compound; symmetry; system; method; PBEsol total energy minus that of the lower structure in the attempt's report [meV atom⁻¹]
Rb2KScF6; R3; compare: structure; PBEsol against the same structure; 25
CsOH·2H₂O; P4mm; compare: structure; PBEsol against the same structure; 14